DFT results

Compound & Theory & Remark & Separation work [J/m²] \\
\hline
LaPb3(100) [Pm-3m]/Ba2ZrO4(001) [I4/mmm] & r2SCAN+rVV10 & this method failed a lab check: work of separation & 0.71 \\